compound & symmetry & method & result \\
\hline
BiTi(PO4)3 & R-3 & r²SCAN+U+rVV10 & cell volume V (hexagonal axes) 1371 Å³; number of formula units Z 6 \\
AlAu$_{2}$NaF$_{6}$ & No. 148 & PET-MAD-S 1.6+D3(BJ) (machine-learned potential) & unit cell volume (hexagonal axes) 378.4 Å³; number of atoms in the cell 30 \\
Zn$_{4}$CdSSe$_{4}$ & No. 160 & HSE12s & volume of the unit cell (hexagonal axes) 707.5 Å³; number of atoms in the cell 30 \\
NdLiO$_{2}$ & No. 123 & r2SCAN meta-GGA & volume of the conventional unit cell (Z = 1) 48.88 Å³ \\
Ni$_{3}$Co & No. 166 & PET-OMat-S (machine-learned potential) & volume of the unit cell (hexagonal axes) 129.3 Å³; number of atoms in the cell 12; volume per atom 10.77 Å³ \\
CuRh$_{3}$Y$_{2}$Si$_{4}$ & No. 115 & r2SCAN meta-GGA & unit cell volume 163.4 Å³; number of atoms in the cell 10 \\
MgSnB$_{2}$O$_{6}$ & No. 148 & DFT (PBE) & conventional cell volume (hexagonal axes) 298.5 Å³; number of formula units Z 3 \\
Al$_{6}$NP$_{5}$ & No. 156 & DFT (PBEsol) & unit-cell volume 224.3 Å³; number of formula units Z 1 \\
WNbC & No. 129 & DFT (PBEsol) & unit cell volume (Z = 2) 77.22 Å³ \\
ScCaKF$_{6}$ & No. 174 & PET-MAD-S 1.6 (machine-learned potential) & volume of the unit cell 109.5 Å³; number of formula units Z 1 \\
NbSi & No. 216 & r2SCAN meta-GGA & unit cell volume 190.3 Å³; number of formula units Z 4 \\
Heusler Co2MnSi & Fm-3m & r2SCAN meta-GGA & unit cell volume 174.1 Å³; number of formula units Z 4; volume per atom 10.88 Å³ \\
V$_{4}$MnO$_{5}$ & No. 11 & r²SCAN+U & unit-cell volume 204.4 Å³; number of formula units Z 2 \\
Fe4IrPdGe2 & P-4m2 & DFT (PBEsol) & volume of the conventional unit cell 100.7 Å³; number of formula units Z 1 \\
Sc3TlB & Pm-3m & r2SCAN meta-GGA & volume of the conventional unit cell (5 atoms) 102.2 Å³; volume per atom 20.43 Å³ \\
Zn$_{4}$RuSc$_{5}$ & No. 123 & r2SCAN meta-GGA & unit cell volume (Z = 1) 180.5 Å³ \\
Heusler AlZnCu$_{2}$ & - & OFR2 & unit cell volume 200.4 Å³; number of atoms in the cell 16; volume per atom 12.53 Å³ \\
cubic Laves phase Cr$_{2}$Ta & - & rMS-RPBEl & conventional cell volume (Z = 8) 324.6 Å³ \\
YSiTe$_{3}$ & No. 148 & r²SCAN+rVV10 & unit cell volume (hexagonal axes) 997.5 Å³; number of atoms in the cell 30 \\
HfZr2Co3Zn3In3 & Imm2 & optB88-vdW & volume of the unit cell (Z = 2) 396.4 Å³ \\
GaCaN & No. 129 & DFT-LDA & unit cell volume 90.71 Å³; number of formula units Z 2 \\
Al$_{2}$ZnSe$_{3}$S & No. 1 & r2SCAN meta-GGA & volume of the conventional unit cell (Z = 1) 163.5 Å³; volume per atom 23.35 Å³ \\
NbSi2C3 & Imm2 & DFT (PBEsol) & unit cell volume 137.8 Å³; number of formula units Z 2; volume per atom 11.48 Å³ \\
MnIrCoAl & P4/nmm & SevenNet-0 (machine-learned potential) & volume of the conventional unit cell (Z = 2) 104.9 Å³; volume per atom 13.11 Å³ \\